Formula; Space group; Theory; Barium electric field gradient (Vzz) [×10²¹ V/m²]; Ba quadrupolar asymmetry parameter ηQ; Size of the Ba NMR quadrupolar coupling CQ [MHz]; Highest-frequency Ba NQR line [MHz]; Magnesium electric field gradient (Vzz) [×10²¹ V/m²]; Mg quadrupolar asymmetry parameter ηQ
BaMgInAl2; Imm2; DFT (r2SCAN); 4.52; 0.09; 25.8; 12.9; -1.22; 0.33